First-principles data

Rb2CaSi4O10 in P-1, #2 was studied in r²SCAN, where its energy offset between the first and second valence bands equals 0.01 eV. Within GGA-PBEsol, Mn2NiPdAl4 in Pmmm, #47 (superlattice, 2/2 stacking) is found to have a mass density of 6.235 g/cm3, an average nearest-neighbor distance of 2.530 Å, a cell parameter a of 2.817 Å, a b of 6.404 Å, a c of 11.31 Å and an average distance between Pd and its 12 nearest neighbours of 2.686 Å. Within r²SCAN, K2BaMgI6 in Cmc21, #36 is found to have an atomic volume of 46.7 Å³ per atom. Within r2SCAN+rVV10, 1L-BiTeCl/1L-WSe2 (remark: unreliable, as it has next to no gap) is found to have a binding energy per unit area of 12.39 meV/Å^2, an interlayer distance d of 3.401 Å and an interlayer dipole step of 0.052 eV. Within r²SCAN, NiPdSi2 (010) in Pmc21, #26 (top layer Pd, then Si) is found to have a work function Φ of 4.30 eV. In3GaSn in P21/m, #11 was studied in r²SCAN, where its average partial charge on indium by Bader partitioning equals 0.13 e, its average partial charge on gallium by Bader partitioning equals -0.27 e and its average partial charge on tin by Bader partitioning equals -0.13 e. Within HSE06+BSE, NaYRuH6 in F-43m, #216 (biaxial ε∥ = -0.8%, (111) plane) is found to have an EX (lowest bright state) of 3.576 eV and a refractive index at λ = 589 nm from the Bethe–Salpeter equation of 2.372. Sr2Pd3Bi3 in Immm was studied in r2SCAN+rVV10, where its calculated band gap in the presence of spin-orbit coupling equals 0.00 eV. Within GGA-PBEsol, CuAlSeTe in I212121 (remark: doubtful) is found to have an ε(0) of 11.3. LiFe(AsO4)(CO3) in P1, #1 was studied in r2SCAN+U, where its atomic volume equals 12.8 Å³ per atom. Within DD-RSH-CAM, a vacant oxygen site in CaPt3O6 in Cmmm, #65 (8p site (0.21, 0.37, 0)) is found to have an ε(0/-) − Ev of 0.34 eV and an Ec − ε(0/-) of 0.88 eV. Within r2SCAN+rVV10, Tl2PbGeS4 in P21/c is found to have a formation enthalpy of -0.56 eV atom⁻¹. Within HSE, Ca(BrO3)2 in Fdd2, #43 is found to have a calculated min. direct gap of 6.08 eV. Within r2SCAN+rVV10, TaMoSb in P4/nmm is found to have an average partial charge on tantalum by Bader partitioning of 0.51 e, an average partial charge on molybdenum by Bader partitioning of -0.26 e and an average partial charge on antimony by Bader partitioning of -0.25 e. Within r2SCAN+rVV10, Cs3RbPu2Br9 in C2/m, #12 is found to have a magnitude of the spin contribution to the plutonium magnetic moment in the presence of SOC of 4.98 μB. Within r²SCAN, CoSeS in Pmn21, #31 is found to have a μ_Co of 1.09 μB and a μ_Se of -0.05 μB. Within r²SCAN, SrMgO4 in C2, #5 is found to have an aggregate shear-wave velocity VS of 3.168 km s⁻¹ and a Debye temperature from elastic constants of 458.9 K. the ZnTe(100)/Cu2CdSiTe4(001) interface was studied in r2SCAN+rVV10, where its work of separation equals 0.905 J m⁻², its shortest interfacial contact distance equals 2.55 Å and its dipole potential step across the interface equals 0.676 eV. FeNi5 in Pmmm (+3.38% shear strain between [001] and [010]) was studied in WC, where its near-Fermi-level density of states (DOS, window half-width ≈ 0.2 eV) equals 1.130 states/eV per atom, its spin polarisation near the Fermi level equals -68.92 % and its maximum local spin moment equals 2.639 μB. Within r2SCAN with HSE06 band edges, Cr on As's site in BaAs2O6 in C2/c (site 4e at 0 0.69 0.25, in the growth that favours it most) is found to have a ΔHf (EF = E_VBM + Eg/2) of 0.61 eV. Within r2SCAN+rVV10, Gd2(C3H2O6)3·6H2O (0001) in R32, #155 (top layer 3 H, then 3 H and 3 O and, on the other side, top layer Gd, then 3 O) is found to have a mean surface energy γ of 0.39 J m⁻², an energy of the lowest unoccupied surface state below the CBM of 0.40 eV and a mean direction-averaged surface stress (tensile positive) of 0.5 N/m. MgAu5Zn6 in Immm, #71 was studied in r²SCAN, where its atomic volume equals 15.8 Å³ per atom. A nickel-for-iron substitution in Fe3Te8 in R-3, #148 (substitution level 1/9) was studied in PBEsol+DMFT, where its maximum dynamically screened moment of a d shell in the paramagnetic state equals 1.158 μB and its max. d-shell μ_inst equals 1.949 μB. Within r2SCAN+rVV10, MgGeSe3 in P21/m, #11 is found to have an electron effective mass m* of 0.32 m_e.